Computed values

DFT-r2SCAN run on ordered SiTe1.5Se0.5 (space group #82) finished: unit-cell volume (48 atoms) = 3141 Å³